{"compound": "triclinic Co₂HO₆Te", "space_group": "P1", "method": "r²SCAN+U", "energy offset ΔE to the next same-spin valence band [eV]": 0.03}
{"compound": "hexagonal Au₂GaSr", "space_group": "P6₃/mmc", "system": "gold-site cadmium (CdAu), 1 in 16", "method": "r²SCAN", "density of states N(E) averaged over approximately EF ± 0.4 eV [states/eV per atom]": 0.448}
{"compound": "orthorhombic BeCeH₅", "space_group": "Imm2", "method": "r²SCAN", "dNN(Be–H) [Å]": 1.48, "dNN(Ce–H) [Å]": 2.34}
{"compound": "BaAuSb", "space_group": "P63/mmc", "method": "r²SCAN with spin–orbit coupling", "remark": "The undoped crystal's own electrons and holes change the coefficient by 10 μV/K or more up to 10²⁰ per cm³ at 300 K, up to 10²⁰ at 600 K and up to 10²⁰ at 900 K, and the second set's often at heavier doping and lower temperature too. Those values, of which some even have their sign reversed, hang on the overlap, and on giving electrons and holes the same relaxation time. r2SCAN can close a real gap", "intrinsic Seebeck coefficient at room temperature [μV K⁻¹]": 16, "intrinsic Seebeck coefficient at 600 K [μV K⁻¹]": -7, "intrinsic Seebeck coefficient at 900 K [μV K⁻¹]": -21}
{"compound": "Rh (111) (Fm-3m) on Cs₂SnCl₆ (111) (Fm-3m)", "method": "r²SCAN+rVV10", "shortest film–substrate distance [Å]": 2.40, "interface dipole Δ [eV]": 0.706}
{"compound": "rhombohedral F₆TlV", "space_group": "R-3m", "method": "rVV10", "remark": "without LO-TO splitting", "highest-frequency Γ mode without LO–TO splitting [cm^-1]": 622}
{"compound": "cubic FeMnNbTa", "space_group": "F-43m", "method": "r²SCAN", "density of states at the Fermi level with spin-orbit coupling [per eV per atom]": 0.57, "E_coh with spin-orbit coupling [eV atom⁻¹]": 5.43}
{"compound": "Rb2NaVBr6", "space_group": "Fm-3m", "method": "r²SCAN+U+rVV10 shifted to the HSE06 gap", "direct contribution to the absorption coefficient at 589 nm [per μm]": 0.00, "ideal solar cell efficiency for a 0.5 μm thick absorber with direct absorption only [%]": 8.2}
{"compound": "SnGe3O8", "space_group": "Immm", "system": "electrons", "method": "PBEsol on HSE06 bands", "highest phonon energy ħω_max [meV]": 103}
{"compound": "Sb2OSe2", "space_group": "C2/m", "system": "at 300 K", "method": "r²SCAN+rVV10", "a-axis lattice thermal conductivity of a single 100 nm grain [W/(m K)]": 0.61, "b-axis lattice thermal conductivity of a single 100 nm grain [W/(m K)]": 3.9, "κL along c in a single 100 nm grain [W/(m K)]": 0.72}
{"compound": "trigonal AgCl₆RbSe", "space_group": "P312", "method": "r²SCAN+rVV10", "energy separation between the two highest valence bands [eV]": 0.00}
{"compound": "monoclinic sodium cuprate(III)", "space_group": "C2/m", "method": "r²SCAN", "mean longitudinal optical phonon energy [meV]": 55}
{"compound": "orthorhombic BiCa₄NTe", "space_group": "Cmcm", "method": "r²SCAN+rVV10", "energy above the convex hull [meV per atom]": 28, "E_coh [eV atom⁻¹]": 4.09, "ρ [g cm⁻³]": 4.63, "energy of formation including the spin-orbit interaction [eV atom⁻¹]": -1.404}
{"compound": "monoclinic Ca₂MgO₆Ta", "space_group": "P2₁/c", "method": "r²SCAN", "EFG Vzz (Ca) [×10²¹ V/m²]": -1.69, "η of the EFG at Ca": 0.33, "Ca quadrupolar coupling magnitude [MHz]": 1.67, "Ca NQR frequency ν_NQR (highest line) [MHz]": 0.353, "EFG Vzz (Mg) [×10²¹ V/m²]": -0.33, "η of the EFG at Mg": 0.87}
{"compound": "Sr2Pd6AlAs", "space_group": "R-3m", "method": "r²SCAN", "remark": "metallic, and in good metals electrons carry most of the heat", "Pugh's ductility index (B/G)": 4.42, "compressional wave velocity [km/s]": 4.02, "transverse sound velocity [km/s]": 1.68, "mean acoustic wave velocity [km/s]": 1.90, "T_Debye [K]": 204, "minimum phonon thermal conductivity [W/(m K)]": 0.54}
{"compound": "Ga4AlAs4Sb", "space_group": "R3m", "method": "HSE06", "E_form [eV atom⁻¹]": -0.43}